First-principles data

Formula; Space group; Case; Method; Result
tetragonal ZnSnP2(100) covered by cubic NaCl(100); -; -; r2SCAN+rVV10; "ideal work of separation (W_sep) 0.212 J/m2; minimum distance across the interface d_min 2.91 Å; interface dipole (ID) -0.0924 eV"
IrZn4C3; Pc; -; r2SCAN; formation energy per atom -0.09 eV atom⁻¹
SrCaNi; P2_1/m; -; r2SCAN+rVV10; "plasma energy 2.05 eV; square root of the mean-square Fermi velocity 2.63 ×10⁵ m/s; ρ·λ 35.6 ×10⁻¹⁶ Ω m²; lowest plasma frequency ω_p 1.84 eV; Drude plasma energy (maximum over directions) 2.19 eV; resistivity–mean free path product along the best axis 28.8 ×10⁻¹⁶ Ω m²"
Mg2Sn2AsP3; C2; -; r2SCAN+rVV10 and r2SCAN; C46 1.5 GPa
BaHSCl; P63mc; -; DD-r2SCANH; computed band gap 6.25 eV
K2CaI4; I4/mmm; -; HSE06; "D_calc 3.077 g/cm³; avg. NN distance r_NN 3.175 Å; cell length a 6.134 Å; unit-cell edge length c 17.96 Å; I-site bond length averaged over the 2 nearest neighbours 3.162 Å"
TaCr; Pm-3m; -; PET-OMAD-S (machine-learned potential); "Hill shear modulus 55.97 GPa; Hill-averaged Young's modulus 154.2 GPa; elastic stiffness constant C11 327.9 GPa; elastic stiffness constant C12 150.3 GPa; elastic stiffness constant C44 40.72 GPa; polycrystalline Poisson's ratio ν (Hill average) 0.377"
zircon-type ZrSiO4(110) covered by cubic TiC(100); -; -; r2SCAN+rVV10; "minimum distance across the interface d_min 2.15 Å; interface dipole (ID) -0.27 eV"
Al3P2As; C2/m; Immm-ordered; rVV10; near-Fermi-level density of states (DOS, window half-width ≈ 0.4 eV) 0.335 states/eV per atom
ZnMoO4; P2/c; (001) surface, 7.3 Å film; TASK; valence band maximum below the vacuum level 7.73 eV
GdSeAt; Pmmn; -; HSE06; "computed min. direct gap 2.84 eV; computed electronic band gap E_g with SOC included 2.32 eV"
MnCu7; Fm-3m; -; r2SCAN; "D_calc 8.72 g/cm³; ΔE vs. competing phases 37 meV atom⁻¹; E_coh 3.80 eV atom⁻¹; density of states at the Fermi energy 0.33 per eV per atom"